Simulation summary

Task: estimate the r2SCAN result for Ag₂Cr₂MnS₆ (C2/m).
Answer: heat of formation -0.73 eV atom⁻¹

Q: What does r2SCAN give for Cu₃S₂Se₂V (Cmm2) (at 600 K)?
A: The frequency below which phonons contribute 50% of κ_L is 41 cm^-1 and the frequency below which phonons contribute 90% of κ_L is 71 cm^-1.